First-principles data

According to r2SCAN meta-GGA, GaNa4KO4 (space group #61) has a modulus of the gallium nuclear quadrupole coupling e²Qq/h of 6.62 MHz and a position of the highest-frequency peak in the gallium NQR spectrum of 3.37 MHz. At the r²SCAN+rVV10 level, La6GeSb2Te3 (space group #12) shows a modulus of the antimony nuclear quadrupole coupling e²Qq/h of 23.3 MHz and a position of the highest-frequency peak in the antimony NQR spectrum of 6.95 MHz.